First-principles data

HSE predicts that YO in P63/mmc, No. 194 (remark: doubtful) has a mean carrier speed at the Fermi energy of 5.991 10⁵ m/s.
r²SCAN gives FePd2Pt5 in I4/mmm a real part of the dielectric function at 633 nm of -19 and an optical dielectric constant (imaginary part, 633 nm) of 28.
r2SCAN with spin–orbit coupling gives Sr3BO3As in P63/mmc, No. 194 a spin-orbit-induced spin splitting in the valence band of 0.00 meV, a VB spin-splitting coefficient α of 0.00 eV Å, a conduction-band spin splitting of 0.00 meV and a CB spin-splitting coefficient α of 0.00 eV Å.
r²SCAN gives Y2ScN3 in P-3m1 a maximum polar-mode LO frequency ω_LO of 604 cm⁻¹.
r2SCAN+rVV10 gives CdAgCsBr4 in P21/m, No. 11 an electron DOS mass m_de of 0.36 m0, a conduction-band effective DOS at 300 K of 5.5e+18 cm⁻³, an energy difference between the first and second conduction bands of 1.28 eV, a hole effective mass m_h* of 1.6 m0, a hole DOS mass m_dh of 5.4 m0 and a hole effective density of states (Nv) at 300 K of 3.1e+20 cm⁻³.
r2SCAN+rVV10 shifted to the HSE06 gap gives K4ZrS4 in P-1 a direct absorption onset at α = 1 μm⁻¹ of 4.25 eV, a calculated onset energy in excess of the band gap E_g of 0.12 eV, a direct absorption onset at α = 10 μm⁻¹ of 4.36 eV, a direct-transition absorption coefficient α(589 nm) of 0.00 per μm and an ideal PCE at 0.5 μm absorber thickness (direct transitions only) of 0.0 %.
r²SCAN gives GaIr3Sc2 in P63/mmc, No. 194 a ΔE_f of -0.9 eV/atom.
r²SCAN gives the neutral Sr vacancy in CaSrSi in Pnma, No. 62 (Sr-rich) an unrelaxed E_form of 3.57 eV.
r2SCAN+rVV10 gives a-(SiO2)0.726(Al2O3)0.274 (remark: a learned potential made the glass) an average Born effective charge of Al of 2.68 e, an average Born effective charge of O of -1.66 e and an average Born effective charge of Si of 3.19 e.
r2SCAN with spin–orbit coupling gives negative charge carriers (e⁻) in Sm4N2S3 in C2/m, No. 12 a (S²σ/τ)_max at T = 300 K of 9.9 ×10¹⁰ W/(m K² s), a (S²σ/τ)_max at T = 600 K of 19 ×10¹⁰ W/(m K² s) and a (S²σ/τ)_max at T = 900 K of 26 ×10¹⁰ W/(m K² s).
optPBE-vdW predicts that a Cd dopant on an Al site in AlAgRuMo5 in Pmm2, No. 25 (1 in 4) has an average DOS within approximately ±0.4 eV of the Fermi level of 0.652 states/eV per atom.
r2SCAN+U gives Sr2MnP3O11 in P21/c, No. 14 a calculated direct band gap of 1.50 eV.
HSE gives a defect pair of H at an interstitial site and a Mg dopant on a Ti site in anatase TiO2 a defect magnetic moment μ in the q = -1 state of 0 μB.
GGA-PBEsol gives Ti2SC in P63/mmc an average DOS within approximately ±0.2 eV of the Fermi level of 0.244 states/eV per atom.
r2SCAN+rVV10 predicts that SnBa2As2 in P21/c, No. 14 has a C11 of 64.6 GPa, a C12 of 26.1 GPa, a C13 of 14.7 GPa, a C22 of 60.4 GPa, a C23 of 18.1 GPa and a C33 of 87.4 GPa.
HSE gives Cu2BeI4 in I-42m, No. 121 a cell parameter a of 6.145 angstrom, a lattice constant c of 11.32 angstrom, a crystallographic density D_x of 4.999 g/cc, an avg. NN distance r_NN of 2.481 angstrom and a shortest interatomic distance of 2.417 angstrom.
DFT-LDA gives TiMo5Al2 in P-4m2 an average DOS within approximately ±0.2 eV of the Fermi level of 0.563 states/eV per atom.
r²SCAN predicts that Pd3NiGe4 in Pm, No. 6 has an average DOS within approximately ±0.2 eV of the Fermi level of 0.280 states/eV per atom.
HSE06+BSE predicts that SiO2 in C2221, No. 20 has a lowest direct exciton binding energy of 1.295 eV and a RI at 589 nm (incl. excitons) of 1.541. Measurements on SiO2 (amorphous, fused silica glass) find a refractive index of 1.458 (at 589 nm). Measurements on SiO2 (α-quartz, P3121) find an exciton binding energy of 0.6 eV (single crystal, approximate, absorption edge minus first exciton peak).
r²SCAN predicts that CuMg2AlSe4 in I-42m (at 300 K) has a cubic-to-harmonic force ratio in percent at classical thermal displacements of 21, a percent of heat-carrying phonon scattering due to four-phonon processes of 17 and a coherence contribution to lattice thermal conductivity in percent of 2.
r2SCAN+rVV10 predicts that C7H7LaN2O8 in P-1, No. 2 has a hole DOS mass m_dh of 14 m0, a hole effective density of states (Nv) at 300 K of 1.3e+21 cm⁻³ and an energy offset between the first and second valence bands of 0.02 eV.
r²SCAN gives InRhTi in P4/mmm, No. 123 an ε″ (interband, 0.5 eV) of 47, an ε″ (interband, 0.75 eV) of 60, an ε″ (interband, 1 eV) of 35, an ε″ (interband, 1.25 eV) of 30, an ε″ (interband, 1.5 eV) of 21 and an ε″ (interband, 2 eV) of 20.
r²SCAN gives ZnAu7Ca2 in P-4m2, No. 115 a modulus of rigidity (G) of 9.7 GPa, a Young's modulus of 28.1 GPa, a Poisson ratio of 0.45, a crystallographic density D_x of 12.2 g/cc, a bulk modulus of 90.6 GPa and a universal elastic anisotropy index of 9.1.
HSE gives electrons in NaNdSe2 in R-3m a thermopower at 600 K for a doping level of 1e+18 cm⁻³ of -605 μV K⁻¹, a thermopower at 600 K for a doping level of 1e+19 cm⁻³ of -408 μV K⁻¹, a thermopower at 600 K for a doping level of 1e+20 cm⁻³ of -217 μV K⁻¹ and a thermopower at 600 K for a doping level of 1e+21 cm⁻³ of -73 μV K⁻¹.